DFT results

Cd₆ZnS₇ (space group R3m) by r²SCAN => lowest zone-centre optic mode frequency (negative when imaginary) 22.85 1/cm
BaTeI (space group Immm) by GGA-PBEsol => lowest zone-centre optic mode frequency (negative when imaginary) 24.12 1/cm
Na2InGaS4 (space group I-4), on the lattice of Na2InGaSe4 by GGA-PBEsol => lowest zone-centre optic mode frequency (negative when imaginary) 69.60 1/cm, mean electronic dielectric constant ε∞ 4.634, orientationally averaged refractive index in the long-wavelength limit 2.153, ne − no 0.028
Sc₂SnSe₄ (space group Fd-3m) by PET-MAD-S 1.6 (machine-learned potential) => lowest zone-centre optic mode frequency (negative when imaginary) 57.68 1/cm
BaSrMo2O8 (space group Pm), +1.6% biaxial strain in the (100) plane by HSE06 => lowest zone-centre optic mode frequency (negative when imaginary) 28.85 1/cm
Y₂FeZnC (space group P4/mmm), +3.6% strain along [110], no Poisson relaxation by GGA-PBEsol => lowest zone-centre optic mode frequency (negative when imaginary) 42.45 1/cm
Y₂ZrP₃ (space group I4/mmm), -0.5% (001) biaxial strain by r²SCAN => lowest zone-centre optic mode frequency (negative when imaginary) 106.5 1/cm
Hg4SSeTe2 (space group P3m1) by Stillinger-Weber (force field) => lowest zone-centre optic mode frequency (negative when imaginary) 28.39 1/cm